{"compound": "C2H4N5NaO6", "space_group": "C2/c", "method": "r2SCAN+rVV10", "volume [A^3/atom]": 10.7}
{"compound": "Pd5Sn", "space_group": "C2/m", "method": "r2SCAN meta-GGA", "average DOS within approximately ±0.2 eV of the Fermi level [states/eV per atom]": 0.519}
{"compound": "film of Zr3GeO8 (101) [I-42m] on Ba3V2O8 (01-12) [R-3m]", "method": "r2SCAN+rVV10 with HSE06 band edges", "ΔEv (Zr3GeO8 relative to Ba3V2O8) [eV]": 0.39, "ΔEc (Zr3GeO8 relative to Ba3V2O8) [eV]": 0.76}
{"compound": "MgCd2S3", "space_group": "Cmc21", "method": "r2SCAN meta-GGA", "energy offset between the first and second valence bands [eV]": 0.00}
{"compound": "K3Zn2F7", "space_group": "I4/mmm", "system": "+2.4% biaxial strain in the (100) plane, other dimensions held", "method": "r2SCAN+D3(BJ)", "orientationally averaged electronic relative permittivity εr,∞": 2.135, "static refractive index n(0) averaged over directions": 1.461}
{"compound": "NbCrCo2", "space_group": "Fm-3m", "method": "r2SCAN meta-GGA", "site magnetic moment (max.) [μB]": 2.62, "magnetization [T]": 1.11, "magnitude of the spin polarisation of the Fermi-level density of states [%]": 90, "energy of the lowest non-ferromagnetic order relative to the ferromagnetic state [meV per magnetic atom]": 64}
{"compound": "spinel CdCr2O4", "space_group": "Fd-3m", "method": "r2SCAN+U", "modulus of rigidity [GPa]": 60, "Young's modulus E [GPa]": 162}
{"compound": "botallackite (copper oxychloride)", "method": "r2SCAN+rVV10", "enthalpy of formation [eV per atom]": -0.94, "experiment": "Cu4Cl2(OH)6 (atacamite, Pnma): formation enthalpy = -396.2 kcal/mol"}